| Formula | Space group | Case | Functional | Remark | Surface energy per unit area [J/m2] |
|---|---|---|---|---|---|
| Tl3AlF6 (thallium hexafluoroaluminate) | C2/m | (001) surface | r²SCAN+rVV10 | - | 0.26 |
| In3CsBr4 (110) | Pmmn | - | r²SCAN+rVV10 | - | 0.19 |
| TiCd | P4/nmm | (001) surface | DFT-PBE | - | 0.83 |
| In3AsSb2 (010) | Imm2 | 13.5 Å film | DFT-r2SCAN | - | 0.44 |
| half-Heusler AlLiSi (111) | - | - | r²SCAN+rVV10 | may be polar | 1.14 |
| CaN2 (calcium pernitride) | I4/mmm | (100) surface, 10.6 Å film | MACE-MPA-0 (machine-learned potential) | - | 0.43 |
| Pt2Mo (001) | Immm | 4.1 Å film | r²SCAN+rVV10 | doubtful: it includes the strain energy of another functional's geometry | 2.93 |
| Ni2LiSi (331) | Fm-3m | no spin | DFT-r2SCAN | - | 1.52 |
| xenotime YPO4 | I41/amd | (110) surface, 9.7 Å film | DFT-PBEsol | - | 0.95 |
| Na3Pd8Pb5 | Pm-3m | (110) surface | r²SCAN+rVV10 | - | 0.70 |
| beta-iron tetraphosphide (001) | - | 19.2 Å film | DFT-PBEsol | doubtful | 1.07 |
| rock-salt VH | Fm-3m | (111) surface | r²SCAN+rVV10 | - | 2.27 |